formula; symmetry; theory; unit cell volume [Å³]; number of atoms in the cell
BaSrLi2P2; P-3m1; MACE-MPA-0 (machine-learned potential); 143.8; 6